Simulation summary

compound	symmetry	system	method	result
YFeBC	Pmc21	double counting: fixed, bands: r2scan, kelvin: 600	r²SCAN+DMFT at 600 K with a fixed double counting	magnetic ions' share of the states at the poorer edge of the gap by DMFT, taken as 0 if there is no gap or a wide band sets it 0.00 %
Ru₃MnAs₈	P2/m	double counting: fixed, bands: pbesol, kelvin: 600	PBEsol+DMFT at 600 K with a fixed double counting	magnetic ions' share of the states at the poorer edge of the gap by DMFT, taken as 0 if there is no gap or a wide band sets it 0.00 %
Fe7Ni5	C2/m	double counting: fixed, bands: r2scan, kelvin: 600	r²SCAN+DMFT at 600 K with a fixed double counting	magnetic ions' share of the states at the poorer edge of the gap by DMFT, taken as 0 if there is no gap or a wide band sets it 0.00 %; mean lasting moment of the Fe atoms by DMFT 1.83 μB
Mg2Fe2SnGe	P4mm	double counting: fixed, bands: pbesol, kelvin: 600	PBEsol+DMFT at 600 K with a fixed double counting	magnetic ions' share of the states at the poorer edge of the gap by DMFT, taken as 0 if there is no gap or a wide band sets it 0.00 %
Fe₃Si₄B	I4/mcm	double counting: fixed, bands: pbesol, kelvin: 600	PBEsol+DMFT at 600 K with a fixed double counting	magnetic ions' share of the states at the poorer edge of the gap by DMFT, taken as 0 if there is no gap or a wide band sets it 0.00 %
ordered Hf₀.₅Ti₀.₅Mn₂	R3m	double counting: fixed, bands: r2scan, kelvin: 600	r²SCAN+DMFT at 600 K with a fixed double counting	magnetic ions' share of the states at the poorer edge of the gap by DMFT, taken as 0 if there is no gap or a wide band sets it 0.00 %
Ti₂ScN	Cmmm	-	r²SCAN+DMFT at 600 K with a fixed double counting	magnetic ions' share of the states at the poorer edge of the gap by DMFT, taken as 0 if there is no gap or a wide band sets it 0.00 %
SnCoFe₂	F-43m	-	PBEsol+DMFT at 600 K with a fixed double counting	magnetic ions' share of the states at the poorer edge of the gap by DMFT, taken as 0 if there is no gap or a wide band sets it 0.00 %
Co₅Mg₂B₄	Fmmm	-	r²SCAN+DMFT at 600 K with a fixed double counting	magnetic ions' share of the states at the poorer edge of the gap by DMFT, taken as 0 if there is no gap or a wide band sets it 0.00 %
Ti₆ON₅	C2/m	-	PBEsol+DMFT at 600 K	magnetic ions' share of the states at the poorer edge of the gap by DMFT, taken as 0 if there is no gap or a wide band sets it 0.00 %
AlMn₃Ti₂	C2/m	double counting: fixed, bands: pbesol, kelvin: 600	PBEsol+DMFT at 600 K with a fixed double counting	magnetic ions' share of the states at the poorer edge of the gap by DMFT, taken as 0 if there is no gap or a wide band sets it 0.00 %
TiLa₂N₃	Immm	double counting: following, bands: r2scan, kelvin: 600	r²SCAN+DMFT at 600 K	magnetic ions' share of the states at the poorer edge of the gap by DMFT, taken as 0 if there is no gap or a wide band sets it 0.00 %
Ni2In-type dicobalt germanide	-	j: 0.0, double counting: fixed, bands: pbesol, kelvin: 600	PBEsol+DMFT at 600 K with J = 0 eV and a fixed double counting	magnetic ions' share of the states at the poorer edge of the gap by DMFT, taken as 0 if there is no gap or a wide band sets it 0.00 %
GaFe₄Mn	P-1	-	r²SCAN+DMFT at 600 K with a fixed double counting	magnetic ions' share of the states at the poorer edge of the gap by DMFT, taken as 0 if there is no gap or a wide band sets it 0.00 %; mean lasting moment of the Mn atoms by DMFT 2.62 μB
TiMn	Pm-3m	-	PBEsol+DMFT at 600 K with a fixed double counting	magnetic ions' share of the states at the poorer edge of the gap by DMFT, taken as 0 if there is no gap or a wide band sets it 0.00 %; mean lasting moment of the Mn atoms by DMFT 0.64 μB
Fe₆Mn₂Ta	I4₁/amd	double counting: fixed, bands: r2scan, kelvin: 600	r²SCAN+DMFT at 600 K with a fixed double counting	magnetic ions' share of the states at the poorer edge of the gap by DMFT, taken as 0 if there is no gap or a wide band sets it 0.00 %